Calculated properties

1. rubidium triiodide (space group Pnma): r2SCAN and r2SCAN+rVV10 highest polar LO phonon frequency 165 1/cm
2. barium thiosilicate (space group Pnma): r2SCAN and r2SCAN+rVV10 highest polar LO phonon frequency 577 1/cm
3. LaHfF$_{7}$ (space group P2$_{1}$): r2SCAN highest polar LO phonon frequency 632 1/cm
4. BaSrTi$_{2}$N$_{4}$ (space group P4mm): r2SCAN highest polar LO phonon frequency 836 1/cm
5. LaYCu$_{2}$O$_{2}$Se$_{2}$ (space group P4mm): r2SCAN highest polar LO phonon frequency 559 1/cm
6. AuInS2 (space group R-3m): r2SCAN highest polar LO phonon frequency 391 1/cm
7. TiV$_{7}$O$_{12}$ (space group P1): r2SCAN+U and HSE06 highest polar LO phonon frequency 728 1/cm
8. Cu$_{3}$NbTe$_{3}$Se (space group R3m): r2SCAN and r2SCAN+rVV10 highest polar LO phonon frequency 303 1/cm
9. LaMnCrO$_{6}$ (space group P$\bar{3}$1c): r2SCAN+U and HSE06 highest polar LO phonon frequency 741 1/cm
10. Ca2TiMoO6 (space group P-1): r2SCAN+U and HSE06 highest polar LO phonon frequency 744 1/cm
11. TiSnO$_{4}$ (space group I$\bar{4}$m2): r2SCAN highest polar LO phonon frequency 824 1/cm
12. Ba$_{3}$MgTaNbO$_{9}$ (space group P3m1): r2SCAN highest polar LO phonon frequency 803 1/cm
13. SrCaCuF6 (space group P-31c): r2SCAN and HSE06 highest polar LO phonon frequency 483 1/cm
14. SrGa$_{2}$SnO$_{6}$ (space group R$\bar{3}$): r2SCAN highest polar LO phonon frequency 649 1/cm
15. NiAs-type magnesium selenide (space group P6$_{3}$/mmc): r2SCAN highest polar LO phonon frequency 321 1/cm
16. NiCo$_{3}$O$_{8}$ (space group R$\bar{3}$m): r2SCAN+U+rVV10 and HSE06 highest polar LO phonon frequency 726 1/cm
17. GeSb4S7 (space group P21/m): r2SCAN and r2SCAN+rVV10 highest polar LO phonon frequency 350 1/cm
18. Ba$_{2}$Co(SeO$_{3}$)$_{2}$Cl$_{2}$ (space group Pnnm): r2SCAN+U and HSE06 highest polar LO phonon frequency 844 1/cm
19. Ag$_{3}$Hf$_{2}$F$_{14}$ (space group P$\bar{1}$): r2SCAN and HSE06 highest polar LO phonon frequency 639 1/cm
20. Na3NpO4(OH)2 (space group Fdd2): r2SCAN highest polar LO phonon frequency 3665 1/cm
21. anti-Ruddlesden-Popper Ca$_{4}$Sb$_{2}$O: r2SCAN and r2SCAN+rVV10 highest polar LO phonon frequency 399 1/cm
22. Cs3Mo2Cl9 (space group P63/mmc): r2SCAN+U+rVV10 and HSE06 highest polar LO phonon frequency 340 1/cm
23. LiYMo2O8 (space group P-1): r2SCAN highest polar LO phonon frequency 991 1/cm
24. Ba2CaIn2O6 (space group I4/mmm): r2SCAN highest polar LO phonon frequency 669 1/cm